| Crystal | Symmetry | Method | Result |
|---|---|---|---|
| rubidium fluoroborate (RbBF<sub>4</sub>) | Pnma | DFT-r2SCAN | hydrostatic pressure coefficient of the energy gap 248 meV/GPa; calculated band gap volume deformation potential -5.00 eV; calculated volume deformation potential of the minimum direct band gap -5.24 eV; hydrostatic bulk modulus 20.2 GPa |
| NH<sub>4</sub>VO<sub>3</sub> | Pbcm | r²SCAN+rVV10 | 2p-projected electron count per N site in the occupied bands 4.2; centre of gravity of the occupied N 2p states with respect to the top of the valence band -6.77 eV; 1s-projected electron count per H site in the occupied bands 0.4; centre of gravity of the occupied H 1s states with respect to the top of the valence band -6.79 eV; 3d-projected electron count per V site in the occupied bands 3.0; centre of gravity of the occupied V 3d states with respect to the top of the valence band -2.79 eV |